Computed values

DFT-HSE06 gives ZnBe3Se4 (R3m) a total magnetic moment of 0.00 μB per formula unit.
DFT-r2SCAN predicts that Ca3Ga2Ge3O12 (Ia-3d) has a magnetic moment of 0.00 μB per formula unit.
vdW-DF-cx predicts that Ta2ReAu2 (I4/mmm) has a magnetic moment of 0.00 μB/formula unit.
DFT-HSE06 gives Er2BiS2 (I4/mmm) (remark: another spin order may be lower) a magnetic moment of 7.01 μB per formula unit.